Simulation summary

Calculations on Ga₂SeS (space group P3m1) with rev-vdW-DF2 yield a volume of 23.6 Å³ per atom.
Calculations on Ti₄ZnGe₇ (space group I-4m2) with r²SCAN yield a volume of 15.9 Å³ per atom.
With HSE06, we obtain for the (-113) surface of K4SnO4 (space group P-1) (ending in O over K, from the bulk band edges) a surface ionization energy of 5.14 eV.
Calculations on LaLuO₃ (space group P3m1) with PBEsol yield a hole mass (harmonic mean over directions) of 1.149 m_e, a shear modulus (Hill average) of 30.98 GPa, a Young's modulus (Hill average) of 86.33 GPa, an elastic constant C11 of 223.8 GPa and an elastic constant C12 of 153.8 GPa.
With r2SCAN+U, we obtain for KNpF5 (space group C2/c) a volume of 22.4 Å³ per atom.
With r2SCAN shifted to the HSE06 gap, we obtain for LiYPdGe (space group F-43m) a direct absorption at 589 nm of 41 per μm and an efficiency of an ideal solar cell 0.5 μm thick by direct absorption of 13.3 %.
Calculations on Li3ScCd4 (space group P4/mmm) with r²SCAN yield a field gradient Vzz (Sc) of 0.76 ×10²¹ V/m², a field gradient's asymmetry (Sc) of 0.00, a quadrupole coupling size (Sc) of 4.06 MHz and a highest NQR line (Sc) of 0.871 MHz.
With r²SCAN, we obtain for Sr3Al3N5 (space group P-1) an elastic constant (C11) of 209 GPa, an elastic constant (C12) of 74.4 GPa, an elastic constant (C13) of 55.7 GPa, an elastic constant (C22) of 187 GPa, an elastic constant (C23) of 90.0 GPa and an elastic constant (C33) of 188 GPa.
With r2SCAN+rVV10, we obtain for SrCa₃Se₄ (space group Cmmm) an energy above hull of 12 meV/atom, a cohesive energy of 4.76 eV/atom and a density of 4.04 g/cm³.
With mBEEF, we obtain for TiNb₂RuN₄ (space group Pmm2) a calculated band gap of 0.00 eV.
With r2SCAN+U+rVV10, we obtain for nickelbischofite (NiCl₂·6H₂O) a net magnetic moment of 0.00 μB per atom.
Calculations on Sc₆P₂Te₃S (space group C2/m) with r²SCAN yield a reflectance (450 nm) of 28 %, a reflectance (550 nm) of 31 %, a reflectance (633 nm) of 37 % and a reflectance (650 nm) of 38 %.
With PBEsol+DMFT, we obtain for Fe₂PdAl₂B₂ (space group Cmmm) a largest lasting moment of a d shell in the paramagnet of 0.753 μB, a largest instantaneous moment of a d shell of 1.807 μB and a mass enhancement of the quasiparticles of 2.239.
With r2SCAN+rVV10, we obtain for BaSrSb (space group F-43m) a mean interband ε2 from 800 to 2500 nm of 2.2.
With PBEsol, we obtain for MnPd (space group P4/mmm) (at 6 GPa) (remark: not the ground state) a net magnetic moment of 2.14 μB per atom.
Calculations on Sc2Rh2Ga3 (space group C2/m) with r²SCAN (remark: metallic, and in good metals electrons carry most of the heat) yield a bulk over shear modulus of 2.58, a longitudinal sound speed of 5.12 km/s, a transverse sound speed of 2.59 km/s, a mean sound speed of 2.90 km/s, a Debye temperature of 338 K and a minimum lattice thermal conductivity of 0.88 W/(m K).
Calculations on Cmcm ZrGe2(010) on P63mc GaN(11-20) with r2SCAN+rVV10 with HSE06 band edges (remark: this method failed a lab check: a barrier's change between two metals on one substrate) yield an electron barrier of 0.51 eV and a hole barrier of 2.69 eV.
Calculations on MgMnTiS4 (space group Imma) with r²SCAN yield a mean Bader charge (Mg) of 1.68 e, a mean Bader charge (Mn) of 1.33 e, a mean Bader charge (Ti) of 1.88 e and a mean Bader charge (S) of -1.22 e.
Calculations on Sr₅PtAg₂ (space group C2/c) with r²SCAN yield a nearest neighbours (Sr–Pt) of 2.98 Å and a nearest neighbours (Sr–Ag) of 3.22 Å.
With r²SCAN, we obtain for Ce₅Si₃ (space group I4/mcm) a mean Bader basin volume (Ce) of 23.9 Å³ and a mean Bader basin volume (Si) of 26.8 Å³.
With PBE, we obtain for GaSb a bulk modulus of 45 GPa. Experiment gives it a bulk modulus of 56.5 GPa.
Calculations on a (001)-oriented surface of Cu₂PtO₅ (space group C2/c) (terminated by a half layer of O over a half layer of Pt, a half layer of O and O) with r²SCAN yield an outer atoms move out from slab middle (O) of -0.33 Å.
Calculations on BaCaCo2Fe2O7 (space group P1) with HSE06 yield a sizes of the largest moments within atomic spheres (Fe) of 3.74 μB, a sizes of the largest moments within atomic spheres (Co) of 2.44 μB and a sizes of the largest moments within atomic spheres (O) of 0.26 μB.
With r²SCAN, we obtain for SnTa₃S₈ (space group P6₃mc) a reflectance (450 nm) of 39 %, a reflectance (550 nm) of 30 %, a reflectance (633 nm) of 32 % and a reflectance (650 nm) of 32 %.